First-principles data

* CoFe₃Cu (space group P2/m): r²SCAN density of states within about 0.4 eV of the Fermi level 0.687 states/eV per atom, spin polarisation near the Fermi level -60.97 %, highest zone-centre vibration of the computed cell 309.4 cm⁻¹, largest spin moment on one atom 2.916 μB
* Zr₅RuSb₃ (space group P6₃/mcm), point defect Pb_{Sb}, on 1 of 12 sublattice sites: r²SCAN+SOC density of states within about 0.4 eV of the Fermi level 0.657 states/eV per atom
* RuRh₂Ga₃ (space group P4/mmm), neutral point defect V_{Ga} (14-fold site), supercell size: 24 atoms: TM density of states within about 0.4 eV of the Fermi level 0.508 states/eV per atom
* Ti2VIr2CoAl2 (space group P-4m2), P-4m2 order with 100% unlike pairs: GGA-PBEsol density of states within about 0.4 eV of the Fermi level 0.545 states/eV per atom, spin polarisation near the Fermi level -22.53 %, largest spin moment on one atom 1.694 μB
* Mg₃Y₃Cu₂Zn (space group P31m), point defect Fe_{Cu}, on 1 of 6 sublattice sites: r²SCAN density of states within about 0.4 eV of the Fermi level 0.765 states/eV per atom
* MoRu₅CoAl₅ (space group I4̄m2): HSE density of states within about 0.4 eV of the Fermi level 0.271 states/eV per atom
* CaLa₄Ag₅ (space group P4/mmm): HSEsol density of states within about 0.4 eV of the Fermi level 0.692 states/eV per atom
* CdScPdNi (space group F4̄3m): GGA-PBEsol density of states within about 0.4 eV of the Fermi level 0.618 states/eV per atom
* MgRh₂In (space group P4/mmm), neutral point defect In_{Mg}, supercell size: 32 atoms: GGA-PBEsol density of states within about 0.4 eV of the Fermi level 0.326 states/eV per atom
* Ti3NbMn4 (space group Fmmm): GGA-PBEsol density of states within about 0.4 eV of the Fermi level 1.030 states/eV per atom
* Hf3Zr3GeBi2 (space group P-6), 1 + 1 superlattice: vdW-DF-cx density of states within about 0.4 eV of the Fermi level 0.791 states/eV per atom
* Hf₂Pt₃Ni₃ (space group P6₃/mmc), point defect Y_{Hf} (site 2 of 2), on 1 of 12 sublattice sites: r²SCAN density of states within about 0.4 eV of the Fermi level 0.385 states/eV per atom